First-principles data

[r²SCAN+rVV10] NaGaBr4 (Pnma): bulk modulus = 12 GPa
[r2SCAN meta-GGA] Ba2Ga5Sn3 (C2/c): states at Fermi level with spin-orbit coupling = 0.28 per eV per atom
[r²SCAN+rVV10] C10H10Br2Cl4CuN2 (C2/c): volume = 14.0 Å³/atom
[r2SCAN meta-GGA] Zr2CrNiIr2Al2 (P-4m2): net moment = 0.25 μB/atom
[r²SCAN+rVV10] tetragonal HfO2(100) covered by tetragonal Mo3B2(110), coincidence cell 2 (remark: this method failed a lab check: work of separation): work of separation = 2.14 J/m²
[r2SCAN meta-GGA] La3InS6 (P21212): mean phonon frequency (La) = 111 cm-1, mean phonon frequency (In) = 116 cm-1, mean phonon frequency (S) = 216 cm-1
[DD-RSH-CAM with spin-orbit coupling] ZnBe2Si3N6 (C222): theoretical excess of the least direct gap over the band gap by DD-RSH-CAM = 0.20 eV
[r2SCAN meta-GGA] Y3InN (Pm-3m), constrained to the Sc3InN lattice (remark: without LO-TO splitting): top optical phonon = 590 cm-1
[r²SCAN+U] NbVO4 (P21/c): field gradient Vzz (Nb) = 7.64 ×10²¹ V/m², field gradient's asymmetry (Nb) = 0.54, quadrupole coupling size (Nb) = 59.1 MHz, highest NQR line (Nb) = 9.61 MHz, field gradient Vzz (V) = -7.24 ×10²¹ V/m², field gradient's asymmetry (V) = 0.61
[HSE06 hybrid DFT] TiCoSn (Pnma), (010) surface, 8.1 Å film: density of states within about 0.2 eV of the Fermi level = 0.637 states/eV per atom
[r2SCAN meta-GGA] Rb2GeF4Br2 (I4/mmm), +2.25% biaxial strain in the (100) plane: lattice constant c = 9.147 Å, density = 3.423 g/cm³, mean distance to the nearest neighbour = 2.194 Å, shortest distance from Rb to its first shell of neighbours = 2.873 Å, longest distance from Rb to its first shell of neighbours = 2.900 Å, strain normal to the (100) plane = -1.118 %
[r2SCAN meta-GGA] NiIrCuSn (F-43m): colour CIELAB (L*) = 75, colour CIELAB (a*) = -3, colour CIELAB (b*) = 1, colour CIELAB (C*) = 3
[r²SCAN+rVV10] MgCdTe2 (P-4m2): bulk over shear modulus = 3.05, longitudinal sound speed = 3.48 km/s, transverse sound speed = 1.66 km/s, mean sound speed = 1.87 km/s, Debye temperature = 172 K, minimum lattice thermal conductivity = 0.36 W/(m K)
[r2SCAN meta-GGA] Hf10NbAlSb4 (I422): mean Bader charge (Hf) = 0.92 e, mean Bader charge (Nb) = -1.37 e, mean Bader charge (Al) = -1.10 e, mean Bader charge (Sb) = -1.67 e
[r²SCAN with HSE06 band edges] GaAl3N4 (Pm), antisite Al on the Ga sublattice, growth conditions giving the lowest defect formation energy: formation energy with Fermi level in mid gap = -0.10 eV
[r2SCAN meta-GGA] La4YN4 (C2/m): elastic constant (C11) = 161 GPa, elastic constant (C12) = 47.3 GPa, elastic constant (C13) = 36.3 GPa, elastic constant (C22) = 169 GPa, elastic constant (C23) = 40.2 GPa, elastic constant (C33) = 136 GPa
[r²SCAN+rVV10] Cs3Rb2BaI6 (C2/m): states at Fermi level with spin-orbit coupling = 0.39 per eV per atom
[r2SCAN meta-GGA] AgCuCdGeSe4 (001) surface (I-4): surface energy = 0.42 J/m2
[r²SCAN+U] MgCo5(P2O7)4 (P-1): electron density of states mass = 20 m_e, effective density of conduction states at 300 K = 2.3e+21 per cm³, distance to the next conduction band of its spin = 0.00 eV, hole density of states mass = 13 m_e, effective density of valence states at 300 K = 1.2e+21 per cm³, distance to the next valence band of its spin = 0.61 eV
[PET-OMat-S+D3(BJ) (machine-learned potential)] InAl6N7 (R3m) (remark: without LO-TO splitting): top optical phonon = 861 cm-1
[HSE06 hybrid DFT] antiperovskite Ni3InN: theoretical band gap = 0.00 eV
[r²SCAN shifted to the HSE06 gap] wurtzite GaP (P63mc): theoretical onset above band gap = 0.73 eV, onset of direct absorption at 10 per μm = 3.51 eV, direct absorption at 589 nm = 0.00 per μm, efficiency of an ideal solar cell 0.5 μm thick by direct absorption = 4.5 %
[r2SCAN meta-GGA] Sr2H3F (Pmc21): electron density of states mass = 2.4 m_e, effective density of conduction states at 300 K = 9.4e+19 per cm³, distance to the next conduction band = 0.00 eV, hole mass = 4.5 m_e, hole density of states mass = 6.8 m_e, effective density of valence states at 300 K = 4.5e+20 per cm³
[r2SCAN meta-GGA] Rb8ZrMo6O24 (C2/m): volume = 18.3 Å³/atom